## Mn3Cr2Nb(PO4)6 (P1)
r²SCAN+U results
modulus of rigidity (G): 47.8 GPa
tensile modulus: 127 GPa
Poisson coefficient: 0.33
density: 3.54 g/cm3
bulk modulus: 116 GPa
A^U: 0.31

## ZrAl2Ge (I-4m2)
r2SCAN meta-GGA results
modulus of rigidity (G): 80 GPa
tensile modulus: 193 GPa

## C5H5CoN5O3 (P-1)
r²SCAN+rVV10 results
modulus of rigidity (G): 13.2 GPa
tensile modulus: 34.5 GPa
Poisson coefficient: 0.31
density: 2.23 g/cm3
bulk modulus: 21.7 GPa
A^U: 5.3

## Ca8PdAu5 (I-4)
r2SCAN meta-GGA results
modulus of rigidity (G): 14.2 GPa
tensile modulus: 38.4 GPa
Poisson coefficient: 0.35
density: 6.39 g/cm3
bulk modulus: 44.1 GPa
A^U: 1.6